DFT results

[DFT (r2SCAN)] NiSbTe (Pmn21, No. 31), antimony-121 Mössbauer spectra: δ(Sb) relative to InSb = -2.02 mm/s, Sb quadrupole coupling constant = -10.78 mm/s, electric field gradient Vzz at Sb = 24.6 ×10²¹ V/m², ηQ(Sb) = 0.03
[DFT (r2SCAN)] ZrIr2 (I41/amd, No. 141): C11 = 397 GPa, C12 = 190 GPa, C13 = 175 GPa, C33 = 379 GPa, C44 = 115 GPa, C66 = 171 GPa
[DFT-PBEsol] ZrTi2O6 (Cm, No. 8), at p = 7.5 GPa: min. optical phonon freq. at Γ (imag. as negative) = 122.8 cm-1, mean high-frequency relative permittivity = 5.958, directionally averaged long-wavelength refractive index = 2.441
[DFT (r2SCAN)] ScMoN2 (P63mc, No. 186): density = 6.53 g cm⁻³, decomposition energy ΔEd (compound minus competing phases) = 57 meV/atom, energy of cohesion = 6.12 eV/atom
[r2SCAN+rVV10 with HSE06 band edges] monoclinic Ga2O3(100) covered by cubic ZnFe2O4(100): valence band offset Ev(ZnFe2O4) − Ev(Ga2O3) = 0.668 eV, conduction band offset Ec(ZnFe2O4) − Ec(Ga2O3) = -0.612 eV
[DFT (r2SCAN)] CaAgAl (Pnma, No. 62): Ca 3d partial density of states at the Fermi level per eV per Ca atom = 0.28, Ag 4d partial density of states at the Fermi level per eV per Ag atom = 0.038, Al 3p partial density of states at the Fermi level per eV per Al atom = 0.45
[DFT (r2SCAN)] Sc3Rh2Ge4 (C2/m, No. 12): 3d orbital population per Sc atom (occupied states) = 1.9, band center ε_3d − EF of occupied Sc states = -2.21 eV, 4d orbital population per Rh atom (occupied states) = 8.4, band center ε_4d − EF of occupied Rh states = -3.17 eV, 4s orbital population per Ge atom (occupied states) = 1.4, band center ε_4s − EF of occupied Ge states = -9.29 eV
[DFT-PBEsol] NaCu3SSe (P3m1, No. 156): hole conductivity effective mass (directional harmonic mean) = 0.547 mₑ, Voigt–Reuss–Hill shear modulus = 12.74 GPa, VRH Young's modulus = 32.67 GPa, C11 = 52.92 GPa, C12 = 24.48 GPa
[DFT (r2SCAN)] sodalite-type Cd4Al6O12Te: C11 = 140 GPa, C12 = 90.4 GPa, C44 = 41.4 GPa
[DFT (r2SCAN)] Sr2Cu3O4Br2 (I4/mmm, No. 139): μ_0M_s = 0.058 T
[DFT (r2SCAN)] NaZnBe2F8 (C2/m, No. 12): net spin moment = 0.08 μ_B/atom
[r2SCAN+D3(BJ)] SrHOCl (P63mc, No. 186): min. optical phonon freq. at Γ (imag. as negative) = 49.62 cm-1, mean high-frequency relative permittivity = 2.655, directionally averaged long-wavelength refractive index = 1.629, refractive index difference ne − no = -0.018
[DFT (r2SCAN)] CsAsO3 (P21/c): 5p orbital population per Cs atom (occupied states) = 6.0, normalized first moment of the occupied Cs 5p projected density of states about the VBM = -5.54 eV, 4s orbital population per As atom (occupied states) = 0.5, normalized first moment of the occupied As 4s projected density of states about the VBM = -8.01 eV, 4p orbital population per As atom (occupied states) = 1.3, normalized first moment of the occupied As 4p projected density of states about the VBM = -4.17 eV
[DFT (r2SCAN)] NdRh2B2C(101) surface (I4/mmm, No. 139), top layer half a layer of Nd, then Rh: outward displacement of the outermost Nd atoms relative to the slab centre = -0.30 Å
[hybrid DFT (HSE06)] Cu2Sb-type MnAlGe (P4/nmm, No. 129), +1% equibiaxial strain in (110) (remark: doubtful): strain energy per atom = 1.960 meV/atom, average in-plane normal stress (+ tensile, − compressive) = 1.792 GPa
[r2SCAN+rVV10] Na2La2Th5 (P-3m1, No. 164): formation energy per atom = 0.02 eV/atom
[DFT (r2SCAN)] Nb2Ni3Pt4 (C2/m, No. 12): average interband ε₂ between 800 and 2500 nm = 43
[r2SCAN+U] MgCrO3 (P-1, No. 2): energy above hull (E_hull) = 68 meV/atom, density = 4.21 g cm⁻³
[DFT (r2SCAN)] MgMnZn6 (Pmm2): first-neighbor distance r(Zn–Zn) = 2.63 Å, closest Mn–Zn contact distance = 2.68 Å, closest Mg–Zn contact distance = 2.78 Å
[hybrid DFT (HSE06)] NiZnGa (Imma, No. 74): formation energy per atom = -0.30 eV/atom
[DFT (r2SCAN)] Sr2IrIn6 (P-3m1, No. 164): C11 = 70.5 GPa, C12 = 28.4 GPa, C13 = 47.4 GPa, C33 = 86.9 GPa, C44 = 20.5 GPa, C14 = 1.0 GPa
[DFT (r2SCAN)] Ti3Cr8Al (R3m, No. 160): interband ε2 at 0.5 eV = 81, interband ε2 at 0.75 eV = 59, interband ε2 at 1 eV = 48, interband ε2 at 1.25 eV = 49, interband ε2 at 1.5 eV = 46, interband ε2 at 2 eV = 41
[DFT (r2SCAN)] LaCo5Si3 (Cmcm, No. 63): 5d orbital population per La atom (occupied states) = 2.3, band center ε_5d − EF of occupied La states = -2.76 eV, 4f orbital population per La atom (occupied states) = 0.2, band center ε_4f − EF of occupied La states = -1.88 eV, 3d orbital population per Co atom (occupied states) = 7.9, band center ε_3d − EF of occupied Co states = -2.32 eV
[DFT (r2SCAN)] SrFeN3 (Cmcm, No. 63) (remark: elastically unstable): C11 = 229 GPa, C12 = 63.8 GPa, C13 = 33.1 GPa, C22 = 147 GPa, C23 = 49.6 GPa, C33 = 138 GPa
[r2SCAN+rVV10] KGd2CuSe4 (Cmcm): G = 27.8 GPa, E-modulus = 70.3 GPa, Poisson's ratio = 0.27, density = 5.92 g cm⁻³, K = 49.8 GPa, A^U = 0.48
[DFT-PBEsol] ordered K0.5Rb1.5BrClF2 (Amm2, No. 38): static εr = 8.8
[DFT (r2SCAN)] Sc4HfN4 (R-3m, No. 166): superconducting gap Δ = 0.061 meV, λL = 63 nm, coherence length = 1100 nm, phonon-enhanced Sommerfeld coefficient = 11 mJ/(K² mol of formula units), sum of the spin-up and spin-down DOS at the Fermi energy = 0.37 per eV per atom, plasma frequency ωp = 3.7 eV
[HISS] YbPb (P4/mmm), (110) surface, 7.5 Å film: E_vac − EF = 3.68 eV
[DFT (r2SCAN)] Cu2AgAl (Pmmn, No. 59): plasma frequency ωp = 7.72 eV, √⟨v_F²⟩ = 9.90 ×10⁵ m/s, ρ0λ product = 8.62 ×10⁻¹⁶ Ω m², ħω_p,min = 7.18 eV, maximum plasma frequency = 8.65 eV, ρ × λ (best axis) = 7.42 ×10⁻¹⁶ Ω m²
[r2SCAN+rVV10] C13H12N4O7 (P-1, No. 2): hole band mass in a direction inclined at 10° to [100] = 15 mₑ, hole effective mass mh* at 22° from the b* axis = 33 mₑ
[DFT (r2SCAN)] Ca2Pd2Ge (P4/mbm, No. 127): volume per atom = 21.0 Å^3/atom
[DFT (r2SCAN)] CaPd5Si (P4/mmm, No. 123): real permittivity ε′ at 633 nm = 2.5, imaginary dielectric function ε2(633 nm) = 21